Simulation summary

## Pr3Au3Bi4 (I-43d), neutral Au vacancy, Au-rich
r2SCAN+rVV10 results
formation energy: 1.0 eV

## YFeO$_{3}$(110) (Pnma) covered by ZrB$_{2}$(0001) (P6/mmm)
r2SCAN+rVV10 results
shortest distance across: 2.15 Å
interface dipole: 0.277 eV

## Cs2SnBrCl3 (I4mm)
r2SCAN+rVV10 results
energy above hull: 24 meV/atom
cohesive energy: 3.29 eV/atom
density: 3.57 g/cm³
formation energy with spin-orbit coupling: -1.791 eV/atom

## W$_{3}$V$_{8}$Zr (P3m1)
r2SCAN results
calculated band gap: 0.0 eV